{"compound": "NbS3-I", "method": "r2SCAN+rVV10", "net moment per formula unit [μB]": 0.00}
{"compound": "K2LiAs", "space_group": "Cmcm", "method": "r2SCAN", "net moment per formula unit [μB]": 0.00}
{"compound": "Ca2NiWO6", "space_group": "#225", "method": "WC+U", "remark": "other calculations of this phase find no net moment", "net moment per formula unit [μB]": 2.0}
{"compound": "Ac3MgIr", "space_group": "#63", "method": "r2SCAN+rVV10", "net moment per formula unit [μB]": 0.00}
{"compound": "tetragonal Mn2Sb", "space_group": "#129", "method": "r2SCANh", "net moment per formula unit [μB]": 0.89}
{"compound": "CaCdF4", "space_group": "#141", "method": "r2SCAN", "net moment per formula unit [μB]": 0.00}
{"compound": "CaSiAs2S6", "space_group": "Cm", "method": "r2SCAN", "net moment per formula unit [μB]": 0.00}
{"compound": "ReOs8Ir", "space_group": "#160", "method": "r2SCAN", "net moment per formula unit [μB]": 0.00}
{"compound": "Y3PS3", "space_group": "#221", "method": "r2SCAN", "net moment per formula unit [μB]": 0.00}
{"compound": "LiMo3O8", "space_group": "#12", "method": "r2SCAN", "net moment per formula unit [μB]": 0.00}
{"compound": "Ba2V2O7", "space_group": "P-1", "method": "r2SCAN", "net moment per formula unit [μB]": 0.00}
{"compound": "chalcopyrite CuAlTe2", "method": "r2SCAN", "net moment per formula unit [μB]": 0.00}
{"compound": "Pb2TiVO6", "space_group": "#107", "method": "r2SCAN+rVV10", "net moment per formula unit [μB]": 0.00}
{"compound": "MnRu3Sn8", "space_group": "#89", "method": "mBEEF", "remark": "another spin order may be lower", "net moment per formula unit [μB]": 4.12}
{"compound": "Zr5Bi3S", "space_group": "P63/mcm", "method": "r2SCAN+rVV10", "net moment per formula unit [μB]": 0.00}
{"compound": "GdScSi", "space_group": "#139", "method": "PBEsol", "net moment per formula unit [μB]": 7.84}